Compound; Space group; Functional; Remark; Result
MnAlF5; Cmcm; r2SCAN+U+rVV10; -; magnetic moment per formula unit 0.00 μB
tetragonal Sc2Sb; No. 129; r2SCAN; the magnetic order is undecided; net magnetic moment per f.u. 0.41 Bohr magnetons
Sc8Pt3B6; Cmmm; r2SCAN; -; total magnetic moment 0.00 μB/formula unit
RbAlW2O8; P-3m1; r2SCAN+U; -; magnetic moment 0.00 μB/formula unit
MgHfCu; P4/nmm; PBE; -; net moment 0.00 μB/formula unit
MoWSb2; P-3m1; PW91; -; net magnetisation 0.01 μB per formula unit
zircon-type EuVO4; -; PBE+U; -; net magnetisation 6.0 μB per formula unit
filled skutterudite ThOs4P12; -; r2SCAN; -; total spin moment 0.00 μB/formula unit
tetragonal Fe3CoPt4; No. 123; WC; another spin order may be lower; magnetic moment 12.34 μB/formula unit
tetragonal Sr3CoON2; No. 123; r2SCAN; -; total magnetic moment 0.00 μB/formula unit
monoclinic MgSc2Si2O8; No. 14; r2SCAN; -; magnetic moment 0.00 μB per formula unit
orthorhombic Pb2SiS6; No. 72; r2SCAN+rVV10; -; magnetic moment per formula unit 0.00 μB
cubic SiP; No. 225; PBEsol; -; magnetic moment 0.00 μB per formula unit
orthorhombic ZrMoAl; No. 38; r2SCAN; -; net moment per formula unit 0.00 μB
orthorhombic LaFe4Si2; No. 65; r2SCAN; -; net moment 9.66 μB/formula unit
tetragonal SrPrCrO4; No. 107; r2SCAN+U; 4f moments left out; magnetic moment 0.00 μB per formula unit